First-principles data

According to DFT-HSE06, amorphous O-Hf (33.3 at.% Hf, balance O) (remark: a learned potential made the glass) has a computed gap with tail states of 5.62 eV.